Computed values

TaNb14Fe in P4/mmm / r2SCAN meta-GGA / DOS(E_F) (with SOC) 1.18 per eV per atom / cohesive energy including spin-orbit coupling 6.30 eV per atom